DFT results

1. Ni2Si (space group Pnma), dilute Cr solute: r²SCAN (remark: it replaces Ni) solution energy E_sol at solute saturation 0.57 eV, volume change 4.4 Å³ per solute atom, magnetic moment of the solute atom 2.7 μB
2. Ga4Mn (space group Im-3m), dilute Sn solute: r²SCAN (remark: it replaces Ga) solution energy E_sol at solute saturation 0.59 eV, volume change 8.7 Å³ per solute atom